Computed values

Q: What does PBEsol give for CdSnSi2O6 in C2/c?
A: The unit cell volume (Z = 4) is 513.4 Å³ and the volume per atom is 12.83 Å³.

Q: What does r²SCAN give for CsRbK4Cl6 in C2/m?
A: The unit cell volume is 809.0 Å³ and the number of formula units Z is 2.

Task: estimate the MS1 result for SrPbCl₄ in No. 123.
Answer: conventional cell volume (6 atoms) 174.7 Å³

Q: What does SOGGA11 give for WPt2Ni in I4/mmm?
A: The unit cell volume is 115.0 Å³ and the number of formula units Z is 2.

Task: estimate the PBEsol result for Ag₄SiCO₆ in No. 6.
Answer: conventional cell volume (Z = 1) 148.5 Å³ and volume per atom 12.38 Å³

Task: estimate the r2SCAN+rVV10 result for Hf3ZrS8 in P-3m1.
Answer: cell volume V 270.0 Å³ and number of formula units Z 1

Q: What does PBEsol give for HgZnSTe in P3m1?
A: The unit cell volume is 106.5 Å³, the number of formula units Z is 1 and the volume per atom is 26.63 Å³.

Task: estimate the PBEsol result for LaAgF₄ in No. 166.
Answer: unit cell volume (hexagonal axes) 288.6 Å³ and number of formula units Z 3